Formula  Symmetry  Theory  Remark  Total magnetic moment [μB per formula unit]
CuC4N6  P42/mnm  r²SCAN  another spin order may be lower  1.00